## MoZn/a-HfO2 gate stack
r2SCAN results
remark: a learned potential made the glass
work function of the separated electrode: 4.017 eV
W_sep (unrelaxed): 1.348 J/m²